DFT results

Formula & Symmetry & Case & Functional & Result \\
\hline
Au3 Zn4 & R-3m & - & r²SCAN & spectral position of the reflectivity minimum 440 nm; reflectance at the dip minimum 55 % \\
YB2(11-20) on a CoGe2(201) substrate & - & - & r²SCAN+rVV10 & interfacial work of separation 2.81 J/m²; closest atomic contact across the interface 2.12 Å; contact potential difference (CPD) -1.78 eV \\
Ba1 Ni8 P4 & I4/m & - & r²SCAN & average volume per atom 13.5 Å³ per atom \\
Mg2TeS & I-42d & (101) surface, ending in half a plane of Te over Mg, from the bulk band edges & HSE & surface electron affinity 3.28 eV \\